r²SCAN predicts that a neutral vacant Ni site in NdNiGe in Pnma (remark: 4f moments left out) has a change of the net moment by a vacancy of 0.00 μB.
r²SCAN predicts that a neutral Zn vacancy in ZnIn2SnP4 in I-4 has a change of the net moment by a vacancy of 0.00 μB.
r2SCAN+rVV10 predicts that a neutral vacant O site in Ba4O3 in R-3m has a change of the net moment by a vacancy of 0.00 μB.
r²SCAN gives a neutral vacant O site in ZnTeO4 in P2_1/c a change of the net moment by a vacancy of 0.00 μB.
r2SCAN+U predicts that a neutral vacant Fe site in beta-bismuth iron oxide in Pnma has a change of the net moment by a vacancy of 2.35 μB.
r²SCAN predicts that a neutral vacant O site in distrontium iridium tetroxide (Sr2IrO4) in Pbam has a change of the net moment by a vacancy of 0.01 μB.
r²SCAN gives a neutral vacant S site in RbY2AsS2 in P-3m1 a change of the net moment by a vacancy of 1.05 μB.
r²SCAN predicts that a neutral vacant O site in α-quartz germanium(IV) oxide has a change of the net moment by a vacancy of 0.00 μB.